Computed values

tetragonal CsMg₄Bi₃ (P4/mmm, no. 123) by PBE → formation energy -0.38 eV per atom
monoclinic TbSc₄S₅ (C2/m, no. 12) by r²SCAN → formation energy -2.13 eV per atom
α-Cs₃Sb₂Cl₉ (P3̄m1, no. 164) by r²SCAN+rVV10 → formation energy -1.72 eV per atom
trigonal SrGaGeH (P3m1, no. 156) by HSE06 → formation energy -0.53 eV per atom
PtGeTe (Pca21) by r²SCAN+D4 → formation energy -0.50 eV per atom
rhombohedral NbSeBr (R3m, no. 160) by HSE06+D3 → formation energy -1.05 eV per atom
Tl6ThI10 (C2/m) by r²SCAN+rVV10 → formation energy -0.89 eV per atom
cubic Mg₃PbSe₄ (Pm3̄m, no. 221) by PET-OMat-S (machine-learned potential) → formation energy -0.96 eV per atom
perovskite Ti₃AlC by LDA → formation energy -0.66 eV per atom
trigonal InBNP (P3m1, no. 156) by PBE → formation energy -0.12 eV per atom
orthorhombic RbTaS₃ (Pnma, no. 62) by r²SCAN+rVV10 → formation energy -1.33 eV per atom
CaPb2Br6 (P-62m) by r²SCAN+rVV10 → formation energy -1.44 eV per atom
triclinic Li₃Ni₈Si₄O₂₀ (P1̄, no. 2) by r²SCAN+U → formation energy -1.91 eV per atom
SrSn2Cl6 (P3) by r²SCAN+rVV10 → formation energy -1.76 eV per atom
TmMgSn (I4/mmm) by r²SCAN → formation energy -0.62 eV per atom
hexagonal Sr₂PtGaGe₂ (P6̄m2, no. 187) by PBEsol → formation energy -0.71 eV per atom
rhombohedral Cs₃CrMoF₉ (R3m, no. 160) by PBE → formation energy -2.66 eV per atom
monoclinic K₂TiS₃ (C2/m, no. 12) by r²SCAN → formation energy -1.49 eV per atom
AlSbF6 (R-3) by r²SCAN+rVV10 → formation energy -3.10 eV per atom
Ca2HgSn (Fm-3m) by PBE → formation energy -0.67 eV per atom
Ga2CrVO6 (R3) by PBE → formation energy -1.90 eV per atom
monoclinic CdAlGeN₃ (Cc, no. 9) by HSEsol → formation energy -0.60 eV per atom
La2CrOsO6 (P21/c) by r²SCAN → formation energy -2.67 eV per atom
cubic TaWTiRu (F4̄3m, no. 216) by PBEsol → formation energy -0.13 eV per atom
CdCSe3 (R-3c) by PBEsol → formation energy 0.27 eV per atom
hexagonal Mg₃ScB₈ (P6/mmm, no. 191) by LDA (remark: doubtful: it includes the strain energy of another functional's geometry) → formation energy -0.28 eV per atom
CuTeCl (Cmcm) by r²SCAN → formation energy -0.36 eV per atom
tetragonal ordered Ge₀.₅Si₀.₅C (P4̄m2, no. 115) by LDA → formation energy 0.07 eV per atom
Cu5Ni3O8 (R-3m) by r²SCAN → formation energy -0.86 eV per atom
hexagonal ordered Cs₀.₅K₀.₅O (P6₃/mmc, no. 194) by r²SCAN → formation energy -1.13 eV per atom
CsAgBr2 (Cmcm) by r²SCAN → formation energy -1.25 eV per atom
rhombohedral Cs₂NaAs₇ (R3m, no. 160) by r²SCAN+rVV10 → formation energy -0.40 eV per atom